First-principles data

Formula & Space group & Functional & Single-particle level of the hole polaron measured from the VBM [eV] & Self-trapping energy E$_{ST}$ of a hole [eV] \\
\hline
Mg$_6$TiO$_8$ (magnesium titanium oxide) & Fm$\bar{3}$m, No. 225 & r2SCAN+rVV10 & 1.87 & 0.55 \\